Al6GaN8Sc (space group P3m1), [0001] axis strained uniaxially by +1.2% by DFT (PBEsol) => calculated direct band gap 2.992 eV
Gd2O5Re (space group P4/n) by r2SCAN meta-GGA => root-mean-square displacement of Gd along one axis at 298 K 0.068 Å, root-mean-square displacement of Re along one axis at 298 K 0.059 Å, root-mean-square displacement of O along one axis at 298 K 0.081 Å
CaO19Ti8Zn2 (space group P1) by r2SCAN meta-GGA => mean Ca Bader volume 12.2 Å^3, mean Zn Bader volume 9.5 Å^3, mean Ti Bader volume 6.9 Å^3, mean O Bader volume 12.6 Å^3
CaCu2Ge2Mg2 (space group R-3m) by r2SCAN meta-GGA => L* value 73, CIELAB a* 2, yellowness (b*) -8, CIELAB chroma C* 8
rock-salt KI (110) with an orthorhombic Rh2O3 (001) overlayer by r2SCAN+rVV10 with HSE06 band edges => valence band offset of Rh2O3 with respect to KI 1.12 eV, conduction band offset of Rh2O3 with respect to KI -1.03 eV
O6Pm2RhSc (space group P2_1/c) by r2SCAN meta-GGA (remark: 4f levels left out) => E_hull 2 meV/atom, mass density 7.17 g/cm³
P2S6Ti (space group Fdd2) by r2SCAN meta-GGA => NLO coefficient d_powder 30.0 pm/V, largest nonlinear optical coefficient d with fundamental and second harmonic polarised in the same direction 47.5 pm/V, Miller's rule coefficient Δ 0.256 pm/V
LiGaW2O8 (space group P2/c), interstitial H by r2SCAN with HSE06 band edges (remark: further charges may be stable) => emission FWHM at room temperature for hole capture in charge state 0 0.70 eV
monoclinic HfO2 (space group P2_1/c), F interstitial next to Y substituting for Hf by r2SCAN meta-GGA (remark: Y_Hf–F_i can rearrange into a lower defect; F_i can rearrange into a lower defect) => association energy (energy cost of separating the pair) for Y_Hf^{-} + F_i^{-} -> (Y_Hf–F_i)^{2-} 0.26 eV
Al2SbP (space group I-42d), interstitial N by r2SCAN, against HSE06's band edges => donor ionization energy 1.69 eV, defect acceptor level above the valence band edge 1.07 eV, deepest defect energy level (above the VBM or below the CBM, whichever is closer) 0.74 eV
MoRuTa6W4 (space group Imm2) by MACE-MPA-0 (machine-learned potential) => V/N 16.9 Å3/atom
Ba4Nd4O15PtZn3 (space group P6_3mc) by r2SCAN meta-GGA => mean Bader charge on barium atoms 1.56 e, mean Bader charge on neodymium atoms 2.17 e, mean Bader charge on zinc atoms 1.22 e, mean Bader charge on platinum atoms 1.49 e, mean Bader charge on oxygen atoms -1.34 e
Mg14NiZn (space group P-6m2) by r2SCAN meta-GGA => density of states at the Fermi level 0.33 per eV per atom
Sr2PtSnO6 (space group P21/c), at 300 K by r2SCAN meta-GGA => cutoff frequency for 50% of the phonon heat transport in 100 nm grains 74 1/cm, cutoff frequency for 90% of the phonon heat transport in 100 nm grains 348 1/cm
Ba2CoCuN (space group P4/mmm) by r2SCAN with spin–orbit coupling => orbital magnetic moment of cobalt with spins along c 0.038 μ_B, orbital moment μL of Co for spins parallel to the a axis 0.063 μ_B
Ba2FeO6Ta (space group Fm-3m), ordering with P4/mmm symmetry, 100% of pairs unlike by PET-OMat-S (machine-learned potential) (remark: not the ground state) => E_rel (reference: P4/mmm ordering, 33% unlike pairs) -31.12 meV/atom